1. rock-salt PbSe in Fm-3m, Pt_Pb, sublattice concentration 1/16: PBEsol (remark: doubtful) total spin magnetic moment of the cell 0.408 μ_B, largest single-site spin moment (m_max) 0.101 μ_B
2. rhombohedral CrLi2O4 in R-3, F_O (site 3 of 4), sublattice concentration 1/24: PBEsol total spin magnetic moment of the cell 1 μ_B, largest single-site spin moment (m_max) 0.704 μ_B